Computed values

With DFT-PBE, we obtain for TaSi (Pm-3m, no. 221) a mean density of states in a window of roughly ±0.2 eV centred on E_F of 0.806 states/eV per atom.

Calculations on Co4HfZrSi4 (Cmmm, no. 65) with DFT-r2SCAN yield a mean density of states in a window of roughly ±0.2 eV centred on E_F of 0.446 states/eV per atom.